BaPtSn₂ (Cmcm) was studied in r2SCAN, where its volume of the unit cell equals 441.6 Å³ and its number of formula units Z equals 4.
Within PBEsol, Pt₂Ga₂Al (P-3m1) is found to have a unit cell volume (5 atoms) of 80.35 Å³.
MgH₂CdO₂Cl₂ (P3m1) was studied in r2SCAN, where its volume of the conventional unit cell equals 112.6 Å³ and its number of formula units Z equals 1.
zinc blende GaN was studied in GFN1-xTB (tight binding), where its unit cell volume (Z = 4) equals 103.3 Å³.
Within PBE, Ni₂CuSn (Ama2) is found to have a unit cell volume (Z = 4) of 215.4 Å³.
Within r2SCAN, SnSi₃C₄ (P-43m) is found to have a volume of the conventional unit cell of 92.99 Å³ and a number of formula units Z of 1.
L12 PtCu₃ was studied in PBEsol, where its cell volume equals 49.15 Å³, its number of atoms in the cell equals 4 and its volume per atom equals 12.29 Å³.
MgZn₄Se₅ (I-4) was studied in r2SCAN, where its unit cell volume equals 468.5 Å³ and its number of atoms in the cell equals 20.
Within LDA, Mg₂Cd (Fm-3m) is found to have a unit cell volume (Z = 4) of 283.7 Å³.
HgSc2S4 (Fd-3m) was studied in r²SCAN+rVV10, where its cell volume equals 1243 Å³ and its number of atoms in the cell equals 56.
Within SevenNet-l3i5 (machine-learned potential), VCr₇ (I4/mmm) is found to have a unit-cell volume (16 atoms) of 188.5 Å³.
GaAs (Cmc2₁) was studied in r²SCAN+D3(BJ)-ATM, where its cell volume (8 atoms) equals 179.9 Å³ and its volume per atom equals 22.49 Å³.
Within r2SCAN, BeHg₃Te₄ (I-42m) is found to have a unit cell volume (16 atoms) of 507.5 Å³ and a volume per atom of 31.72 Å³.
Li₃SeH (Pm-3m) was studied in PET-OMAD-S (machine-learned potential), where its volume of the unit cell (5 atoms) equals 59.44 Å³ and its volume per atom equals 11.89 Å³.
MoWPt₄NiSi₅ (Pm) was studied in r2SCAN, where its cell volume (12 atoms) equals 176.0 Å³.
BaRh2Sb (R-3m) was studied in PBEsol, where its unit cell volume (hexagonal axes, Z = 3) equals 287.0 Å³ and its volume per atom equals 23.91 Å³.
Within Stillinger-Weber (force field), Hg₂Zn₂S₃Se (Pm) is found to have a unit cell volume of 184.4 Å³ and a number of formula units Z of 1.
Within PBE+D3(BJ), WSeTe (P-3m1) is found to have a volume of the conventional unit cell (6 atoms) of 132.0 Å³.
VF₂ (Pa-3) was studied in r²SCAN+U, where its unit cell volume (12 atoms) equals 136.2 Å³.
Within PBEsol, MoAs₂ (Cmc2₁) is found to have a unit cell volume of 200.3 Å³ and a number of formula units Z of 4.
Within r2SCAN, Rh₂BeH₂ (I4/mmm) is found to have a unit cell volume (10 atoms) of 82.60 Å³.
ZnCu₃S₄ (P4mm) was studied in rev-vdW-DF2, where its unit cell volume (8 atoms) equals 153.0 Å³.
Within r²SCAN+rVV10, Rb₂Y₆ThHf₃O₁₈ (P2₁/m) is found to have a cell volume of 863.4 Å³ and a number of formula units Z of 2.
Within r²SCAN+D4, S₈O (Cm) is found to have a unit cell volume of 469.3 Å³ and a number of atoms in the cell of 18.
Within MACE-MPA-0 (machine-learned potential), Ag3O4 (P21/c) is found to have a unit cell volume of 192.0 Å³, a number of atoms in the cell of 14 and a volume per atom of 13.71 Å³.
ScAlN₂ (P2/m) was studied in PET-OMAD-S (machine-learned potential), where its unit cell volume equals 156.4 Å³ and its number of formula units Z equals 4.
Within r2SCAN, TbFeSi (I4₁md) is found to have a volume of the unit cell of 229.6 Å³, a number of atoms in the cell of 12 and a volume per atom of 19.13 Å³.
La2Ni2Pd (P4/mbm) was studied in r2SCAN, where its cell volume V (Z = 2) equals 205.4 Å³.
CsNa₂P (R3m) was studied in r2SCAN, where its cell volume V (hexagonal axes, Z = 3) equals 419.0 Å³.
Within optB88-vdW, K2Li2ZrTe4 (C222) is found to have a conventional cell volume of 607.4 Å³ and a number of atoms in the cell of 18.
Within r2SCAN, Fe2NiZnN (Cmmm) is found to have a volume of the unit cell of 108.8 Å³ and a number of formula units Z of 2.
Within PBEsol, Fr₂Na₃Br₄Cl (C2/m) is found to have a volume of the unit cell (20 atoms) of 680.7 Å³ and a volume per atom of 34.04 Å³.